Cs$_{3}$Mo$_{2}$O$_{6}$F$_{3}$ (P6$_{3}$/mmc) by DFT (r2SCAN) → electron effective mass 28.00 electron masses
Cs$_{3}$Ag$_{2}$I$_{2}$Br$_{3}$ (I4/mmm) by r²SCAN+rVV10 → electron effective mass 0.44 electron masses
zinc dichromate (ZnCr$_{2}$O$_{7}$) (P2$_{1}$) by DFT (r2SCAN) → electron effective mass 9.50 electron masses
Tl$_{2}$TiBr$_{6}$ (C2/m) by GLLB-SC → electron effective mass 2.10 electron masses
C$_{16}$H$_{16}$NO$_{2}$Ru (P-1) by r²SCAN+rVV10 → electron effective mass 26.00 electron masses
CsReCl4 (Ama2) by r²SCAN+rVV10 → electron effective mass 31.00 electron masses
MgZnSbN$_{3}$ (Cm), (2,2) superlattice by DFT (PBEsol) → electron effective mass 0.11 electron masses
Sc$_{3}$InAl$_{2}$N$_{6}$ (P3m1) by r²SCAN+SOC → electron effective mass 0.46 electron masses